1. AlPtLaO<sub>6</sub> (P312, no. 149): MACE-MPA-0 (machine-learned potential) unit cell volume 118.6 Å³, number of formula units Z 1, volume per atom 13.18 Å³
2. Sr2InVS6 (Pmm2): PBEsol unit cell volume 238.7 Å³, number of formula units Z 1
3. HfScP<sub>2</sub> (I4<sub>1</sub>/amd, no. 141): r2SCAN unit cell volume 291.0 Å³, number of atoms in the cell 16, volume per atom 18.19 Å³
4. W2Ag (Fmmm): MACE-MPA-0 (machine-learned potential) unit cell volume 197.1 Å³, number of formula units Z 4
5. Mg<sub>2</sub>BaSb<sub>2</sub> (P-3m1, no. 164): r2SCAN unit cell volume 162.8 Å³, number of atoms in the cell 5, volume per atom 32.57 Å³
6. Sr<sub>4</sub>NaN<sub>2</sub>I<sub>3</sub> (R3m, no. 160): r2SCAN unit cell volume (hexagonal axes, 30 atoms) 837.9 Å³
7. GaNi<sub>2</sub>BiO<sub>6</sub> (R3, no. 146): HSE06 unit cell volume (hexagonal axes) 324.6 Å³, number of atoms in the cell 30, volume per atom 10.82 Å³
8. ZrMoNbN3 (P3m1): PBEsol unit cell volume (6 atoms) 64.04 Å³, volume per atom 10.67 Å³
9. V<sub>2</sub>TiN (P4/nmm, no. 129): r2SCAN unit cell volume (Z = 2) 94.56 Å³, volume per atom 11.82 Å³
10. cadmoselite (cadmium selenide): bond-order (force field) unit cell volume (Z = 2) 110.4 Å³, volume per atom 27.61 Å³
11. ScBa<sub>2</sub>HO<sub>3</sub> (P4/nmm, no. 129): r²SCAN+rVV10 unit cell volume (14 atoms) 235.5 Å³
12. SnZn<sub>2</sub>La<sub>3</sub> (P-3m1, no. 164): r2SCAN unit cell volume (12 atoms) 338.9 Å³